First-principles data

When La2CoSnO6 (space group P21/c) is calculated with r²SCAN+U+rVV10, the cell volume (20 atoms) is 260.0 Å³.
We ran r2SCAN meta-GGA on RhScSb (space group Pnma) and found that its cell volume is 230.5 Å³ and its number of atoms in the cell is 12.
When TiZrSe3Te (space group P3m1) is calculated with DFT-LDA, the cell volume (6 atoms) is 137.6 Å³.
We ran DFT-LDA on Ga2PdCuSr (space group I-4m2) and found that its cell volume is 186.5 Å³ and its number of atoms in the cell is 10.
We ran DFT (PBE) on AlBaSi (space group P-6m2) and found that its cell volume (Z = 1) is 83.62 Å³.
When TlCu2BSe4 (space group I-4) is calculated with r2SCAN meta-GGA, the cell volume is 337.3 Å³ and the number of formula units Z is 2.
We ran r²SCAN+rVV10 on SnPd2Li (space group Fm-3m) and found that its cell volume is 246.5 Å³ and its number of atoms in the cell is 16.
We ran LDA+U on TiZrSr2O6 (space group P4/mmm) and found that its cell volume is 127.7 Å³ and its number of formula units Z is 1.
When AlCaB14 (space group Imma) is calculated with r2SCAN meta-GGA, the cell volume is 508.8 Å³ and the number of formula units Z is 4.
We ran r2SCAN meta-GGA on Zn2CuMgSe4 (space group I-42m) and found that its cell volume (Z = 2) is 368.0 Å³ and its volume per atom is 23.00 Å³.
When Bi2Te3-type In2Te3 is calculated with BEEF-vdW, the cell volume (hexagonal axes) is 494.5 Å³, the number of formula units Z is 3 and the volume per atom is 32.96 Å³.
We ran PET-OMat-S (machine-learned potential) on AuFe (space group R-3m) and found that its cell volume (hexagonal axes) is 91.73 Å³ and its number of formula units Z is 3.
When La4Ga2O9 (space group P21/c) is calculated with DFT (PBEsol), the cell volume (60 atoms) is 962.4 Å³ and the volume per atom is 16.04 Å³.
We ran SevenNet-0 (machine-learned potential) on Cu2Pt3 (space group P-3m1) and found that its cell volume (Z = 1) is 71.46 Å³ and its volume per atom is 14.29 Å³.
We ran PET-OMAD-S (machine-learned potential) on SnHfGe2Si2N8 (space group P1) and found that its cell volume is 163.3 Å³ and its number of formula units Z is 1.
We ran r2SCAN meta-GGA on GaLiSi2O6 (space group C2) and found that its cell volume is 262.2 Å³ and its number of atoms in the cell is 20.
We ran r²SCAN+U on Co3O2(BO3) (space group P2/m) and found that its cell volume (18 atoms) is 166.0 Å³ and its volume per atom is 9.220 Å³.
When GaTi (space group Cmcm) is calculated with DFT (PBEsol), the cell volume (8 atoms) is 124.8 Å³.
We ran r²SCAN+SOC on ZnAg2GeSe2Te2 (space group C2) and found that its cell volume is 441.6 Å³, its number of formula units Z is 2 and its volume per atom is 27.60 Å³.
We ran r2SCAN meta-GGA on breyite (CaSiO3) (space group P-1) and found that its cell volume is 375.9 Å³ and its number of formula units Z is 6.
We ran r²SCAN+D3(BJ) on C16H4Cl4N4 (space group P-1) and found that its cell volume is 350.3 Å³ and its number of atoms in the cell is 28.
When BaSi2 (space group P4332) is calculated with HISS, the cell volume (12 atoms) is 300.7 Å³.
We ran rVV10 on H8N2IBr (space group P4mm) and found that its cell volume is 150.2 Å³ and its number of formula units Z is 1.
When PtCoFe (space group I4mm) is calculated with DFT (PBE), the cell volume is 78.01 Å³ and the number of atoms in the cell is 6.
When SrGaSiH (space group P3m1) is calculated with r2SCAN meta-GGA, the cell volume is 74.76 Å³, the number of formula units Z is 1 and the volume per atom is 18.69 Å³.
We ran r²SCAN+D4 on LaBiO2Te (space group I4mm) and found that its cell volume is 210.8 Å³ and its number of formula units Z is 2.
When AgNa4I5 (space group R-3m) is calculated with HSE06 hybrid DFT, the cell volume (hexagonal axes, Z = 3) is 990.9 Å³.
When Ga3Cs3Sb2AsH3 (space group R3) is calculated with MS1, the cell volume (hexagonal axes, 36 atoms) is 994.8 Å³ and the volume per atom is 27.63 Å³.
We ran SG4 on AuRb2I (space group R-3m) and found that its cell volume (hexagonal axes) is 554.6 Å³, its number of atoms in the cell is 12 and its volume per atom is 46.22 Å³.
When Pd2Ni5Mn (space group I4/mmm) is calculated with DFT (PBEsol), the cell volume (16 atoms) is 187.4 Å³.
When IrCuSrO6 (space group C2) is calculated with r2SCAN meta-GGA, the cell volume (18 atoms) is 243.7 Å³ and the volume per atom is 13.54 Å³.
When Be2Mg5ZnS8 (space group C2) is calculated with HSE06 hybrid DFT, the cell volume is 637.7 Å³, the number of formula units Z is 2 and the volume per atom is 19.93 Å³.